Computed values

LiBaCuAs2 (space group I-4m2) | r2SCAN | interband ε2 (0.5 eV): 8.2 | interband ε2 (0.75 eV): 9.2 | interband ε2 (1 eV): 9.0 | interband ε2 (1.25 eV): 8.6 | interband ε2 (1.5 eV): 9.6 | interband ε2 (2 eV): 12
silver tantalate (AgTaO3) (space group Pnma) | r2SCAN (remark: has imaginary modes) | highest phonon frequency: 928 cm-1
Ba2CaPtO6 (space group Fm-3m) | r2SCAN | states at the Fermi level: 0.31 per eV per atom
Hf6In2N (space group P-3m1) | r2SCAN | states at the Fermi level: 0.62 per eV per atom
VGaAsO (space group P4/nmm) | r2SCAN | states at the Fermi level per eV per atom of its element (V 3d): 0.56 | states at the Fermi level per eV per atom of its element (Ga 4s): 0.10 | states at the Fermi level per eV per atom of its element (Ga 4p): 0.098 | states at the Fermi level per eV per atom of its element (As 4s): 0.033 | states at the Fermi level per eV per atom of its element (As 4p): 0.044 | states at the Fermi level per eV per atom of its element (O 2p): 0.061
PbTiO3 (space group P21/m), -1.5% biaxial strain in the (100) plane | PBEsol | static permittivity: 23.7; vs lab value: unstrained PbTiO3 (P4mm): static permittivity 190 (ceramic, bulk)
C26H16N8O2 (space group P-1) | r2SCAN+rVV10 | nearest neighbours (H–N): 1.01 Å | nearest neighbours (H–O): 1.02 Å | nearest neighbours (C–H): 1.08 Å | nearest neighbours (C–N): 1.16 Å | nearest neighbours (C–O): 1.32 Å | nearest neighbours (C–C): 1.35 Å
Mg2ZnWO6 (space group R3) | r2SCAN | energy above hull: 36 meV/atom | cohesive energy: 5.47 eV/atom | density: 6.15 g/cm³ | formation energy with spin-orbit coupling: -2.473 eV/atom